r2SCAN meta-GGA run on AgBi₂SbO₆ in R3 finished: largest Pockels coefficient = 12.1 pm/V, largest n3r = 158 pm/V, largest n3r over the permittivity along the field = 5.74 pm/V
r2SCAN meta-GGA run on FeAsP in Pmn2₁ finished: largest Pockels coefficient = 0.89 pm/V, largest n3r = 84.9 pm/V, largest n3r over the permittivity along the field = 2.84 pm/V
r2SCAN meta-GGA run on cristobalite-type BPO4 in I-4 finished: largest Pockels coefficient = 0.79 pm/V, largest n3r = 3.19 pm/V, largest n3r over the permittivity along the field = 0.67 pm/V
r2SCAN meta-GGA run on Li3AsO4 in Pmn21 finished: largest Pockels coefficient = 0.93 pm/V, largest n3r = 4.14 pm/V, largest n3r over the permittivity along the field = 0.70 pm/V
r²SCAN and r²SCAN+rVV10 run on ordered ZnTe₀.₈S₀.₂ in Imm2 finished: largest Pockels coefficient = 3.75 pm/V, largest n3r = 76.8 pm/V, largest n3r over the permittivity along the field = 7.50 pm/V
r2SCAN meta-GGA run on VRhSn in F4̄3m finished: largest Pockels coefficient = 2.67 pm/V, largest n3r = 435 pm/V, largest n3r over the permittivity along the field = 9.80 pm/V, refractive index = 5.464
r2SCAN meta-GGA run on KSmP₂S₆ in P2₁ finished: largest Pockels coefficient = 1.40 pm/V, largest n3r = 14.7 pm/V, largest n3r over the permittivity along the field = 1.77 pm/V
r2SCAN meta-GGA run on MgBeSi₂As₄ in I4̄ finished: largest Pockels coefficient = 1.89 pm/V, largest n3r = 54.2 pm/V, largest n3r over the permittivity along the field = 4.89 pm/V
r2SCAN meta-GGA run on LuP₃O₉ in Cc finished: largest Pockels coefficient = 0.89 pm/V, largest n3r = 3.45 pm/V, largest n3r over the permittivity along the field = 0.61 pm/V
r2SCAN meta-GGA run on Zn2OSe in I-42d finished: largest Pockels coefficient = 1.36 pm/V, largest n3r = 20.3 pm/V, largest n3r over the permittivity along the field = 1.81 pm/V
r2SCAN meta-GGA run on ZnInGaSe₂S₂ in P1 finished: largest Pockels coefficient = 4.22 pm/V, largest n3r = 62.7 pm/V, largest n3r over the permittivity along the field = 6.54 pm/V
r2SCAN meta-GGA run on AlSiCN in P3m1 finished: largest Pockels coefficient = 1.39 pm/V, largest n3r = 17.1 pm/V, largest n3r over the permittivity along the field = 1.66 pm/V
r2SCAN meta-GGA run on Ag₃MoO₃F₃ in R3 finished: largest Pockels coefficient = 6.87 pm/V, largest n3r = 48.1 pm/V, largest n3r over the permittivity along the field = 2.95 pm/V
r²SCAN and r²SCAN+rVV10 run on ZnGa₂TeSe₃ in P1 finished: largest Pockels coefficient = 4.95 pm/V, largest n3r = 99.5 pm/V, largest n3r over the permittivity along the field = 9.56 pm/V
r2SCAN meta-GGA run on CaInGaF6 in P312 finished: largest Pockels coefficient = 2.34 pm/V, largest n3r = 8.82 pm/V, largest n3r over the permittivity along the field = 0.83 pm/V
r2SCAN meta-GGA run on Hf7TiO16 in P1 finished: largest Pockels coefficient = 10.7 pm/V, largest n3r = 113 pm/V, largest n3r over the permittivity along the field = 4.05 pm/V